Computed values

1. BiGeTe$_3$ (P$\bar{3}$1m): r2SCAN+rVV10 shear modulus G 13 GPa, E 33 GPa
2. LaIr$_2$GaSi (lanthanum iridium gallium silicide) (P4/nmm): r²SCAN wavelength at the reflectance minimum 600 nm, dip reflectance 44 %
3. NpSi$_2$ (neptunium silicide) (C2/c), biaxial ε$_∥$ = +2%, (010) plane: N12 density of states within about 0.4 eV of the Fermi energy 1.669 states/eV per atom, max. atomic spin moment m$_s$ 3.523 Bohr magnetons
4. Sr$_2$Ru$_3$O$_{10}$(100) grown on titanium disilicide (001) (Cmcm): r2SCAN+rVV10 interfacial work of separation 2.63 J/m2, shortest nearest-neighbour distance across the interface 1.63 Å, work function difference (Sr$_2$Ru$_3$O$_{10}$ minus TiSi$_2$) -0.399 eV
5. CaY$_2$Te$_4$ (calcium yttrium telluride) (Pnma): r²SCAN magnetic moment 0.00 μ_B/atom
6. intermetallic Hf$_3$Pd$_{12}$Zn (P4/mmm): r²SCAN Hf 5d PDOS per atom integrated over occupied states 2.7, occupied Hf 5d band center relative to the Fermi level -3.22 eV, Pd 4d PDOS per atom integrated over occupied states 9.3, occupied Pd 4d band center relative to the Fermi level -3.00 eV, Zn 3d PDOS per atom integrated over occupied states 10, occupied Zn 3d band center relative to the Fermi level -6.81 eV
7. TaTiNbAu (P4mm): r²SCAN lowest ω$_{opt}$(Γ) (< 0 if imaginary) 97.26 cm^-1
8. Be(NO$_3$)$_2$·4H$_2$O (I$\bar{4}$2d): r2SCAN+rVV10 mean net atomic charge of N from Bader analysis 0.89 e, mean net atomic charge of H from Bader analysis 0.66 e, mean net atomic charge of Be from Bader analysis 1.77 e, mean net atomic charge of O from Bader analysis -0.89 e
9. Ca$_3$Pd$_7$As$_4$ (calcium palladium arsenide) (C2/m): r²SCAN ρ × λ (worst axis) 38.8 ×10⁻¹⁶ Ω m²
10. SrAu$_2$SnSe$_4$ (strontium gold tin selenide) (I222), (001) surface plane: HSE06, as a correction to r2SCAN+rVV10 (remark: the crystal distorts in a learned potential) surface ionization energy (HSE06) 5.81 eV, surface EA (HSE06) 4.55 eV
11. Dy$_2$ZnS$_4$ (dysprosium zinc sulfide) (Pnma), Zn antisite on the S site, Wyckoff position 8d at (0.17, 0.52, 0.25), chemical potential limit that minimizes the defect formation energy: r2SCAN with HSE06 band edges (remark: further charges may be stable) E$_f$(q = -2, E$_F$ = E$_{VBM}$) 9.77 eV
12. Rb$_2$SiAs$_2$ (Ibam), 300 K: r2SCAN+rVV10 κ$_L$ along a in a single 100 nm grain 0.75 W m-1 K-1, lattice thermal conductivity κ$_L$ of an individual 100 nm crystallite along the b axis 0.66 W m-1 K-1, intragranular κ$_{lat}$ along the c axis (grain size 100 nm) 2.1 W m-1 K-1
13. NbCoGe (P63mc): HSE06 density of states within about 0.2 eV of the Fermi energy 0.216 states/eV per atom, arithmetic mean of the Voigt and Reuss shear moduli 104.7 GPa, aggregate Young's modulus Y (VRH) 266.1 GPa, C$_{11}$ 364.3 GPa, C$_{12}$ 155.1 GPa, C$_{13}$ 119.9 GPa
14. gallium nitride/In$_{0.25}$Al$_{0.5625}$Ga$_{0.1875}$N heterojunction (substrate: GaN(0001)): HSE06 with spin–orbit coupling electron barrier from GaN into In$_{0.25}$Al$_{0.5625}$Ga$_{0.1875}$N -0.0826 eV, calculated E$_g$(GaN) 3.22 eV, calculated E$_g$(In$_{0.25}$Al$_{0.5625}$Ga$_{0.1875}$N) 3.20 eV
15. YNiZn11 (P-1), neutral Zn vacancy (next to 10 Zn), 26-atom cell: r²SCAN mean outward NN displacement Δr around the defect -0.070 Å, largest displacement magnitude among host-lattice atoms 0.161 Å
16. argutite (GeO$_2$), O-site vacancy: HSE06 metastable (2+/+) double donor level above the valence band 2.74 eV, metastable (2+/+) double donor level below the conduction band 1.00 eV, metastable (+/0) donor level above the valence band 2.52 eV, metastable (+/0) donor level below the conduction band 1.22 eV